| formula | symmetry | experiment | theory | heat capacity at 50 K and constant volume [J/(mol K)] | heat capacity at 100 K and constant volume [J/(mol K)] | heat capacity at 200 K and constant volume [J/(mol K)] | heat capacity at 298 K and constant volume [J/(mol K)] | heat capacity at 600 K and constant volume [J/(mol K)] | heat capacity at 1000 K and constant volume [J/(mol K)] |
|---|---|---|---|---|---|---|---|---|---|
| RuLuCa$_2$O$_6$ | P2$_1$/c, #14 | - | DFT-r2SCAN | 28 | 85 | 161 | 198 | 234 | 244 |
| BiScSe3 | P21/m | - | r2SCAN+rVV10 | 51.0 | 91.5 | 114.0 | 120.0 | 123.5 | 124.5 |
| RbO$_3$ | P2$_1$/c, #14 | - | DFT-r2SCAN | 37.2 | 60.4 | 73.2 | 80.4 | 92.0 | 96.4 |
| FeCoS$_2$ | Aem2, #39 | - | r2SCAN+rVV10 | 19.6 | 47.2 | 78.4 | 88.8 | 96.8 | 98.8 |
| Zr$_2$ON$_2$ | I4/mmm, #139 | - | DFT-r2SCAN | 13.5 | 38.0 | 73.5 | 93.0 | 114.5 | 121.0 |
| Rb$_6$O$_2$Se | P31m, #157 | - | r2SCAN+rVV10 | 117.9 | 174.6 | 207.9 | 216.9 | 222.3 | 224.1 |
| LiMnO4 | Cmcm | - | DFT-r2SCAN | 21.0 | 49.2 | 87.0 | 106.8 | 133.2 | 142.8 |
| CrLa$_2$O$_6$ | C2/c, #15 | - | DFT-r2SCAN | 38.7 | 89.1 | 146.7 | 174.6 | 207.0 | 217.8 |
| C$_8$H$_8$Cl$_2$CoN$_2$S$_2$ | C2/c, #15 | - | r2SCAN+rVV10 | 67 | 126 | 202 | 264 | 389 | 467 |
| Ni3TeO6 | R3 | - | r2SCAN+U | 17 | 65 | 144 | 187 | 230 | 242 |
| orthorhombic GeS | - | heat capacity 11.42 cal/(mol K) (298 K) | r2SCAN+rVV10 | 14.4 | 29.4 | 42.4 | 46.2 | 49.0 | 49.6 |
| Sc$_5$SiS$_4$ | I4/m, #87 | - | DFT-r2SCAN | 33 | 114 | 197 | 223 | 242 | 247 |
| InNa$_5$S$_4$ | P2$_1$/m, #11 | - | DFT-r2SCAN | 70 | 154 | 216 | 233 | 245 | 248 |
| CrHfNbO6 | P42nm | - | r2SCAN+U | 19.8 | 60.3 | 129.6 | 167.4 | 207.0 | 217.8 |
| ZnAs$_2$O$_4$ | P4$_2$/mbc, #135 | - | DFT-r2SCAN | 29.4 | 65.1 | 112.0 | 136.5 | 163.1 | 170.1 |
| Sr$_3$P$_6$O$_6$N$_8$ | P-3, #147 | - | DFT-r2SCAN | 55 | 138 | 267 | 352 | 483 | 536 |